compound; symmetry; case; theory; volume [Å³ per atom]
ZnSnF6; R-3; -; PBEsol; 11
trigonal NbWMo; P3m1, No. 156; at 16 GPa; MACE-MPA-0 (machine-learned potential); 16